First-principles data

Calculations on N substituting for O (NO) in ordered CuGa0.5Al0.5O2 [#164] with the study of a defect (r²SCAN, along one configuration coordinate) yield an acceptor-related photoluminescence bandwidth (room temperature) of 0.24 eV.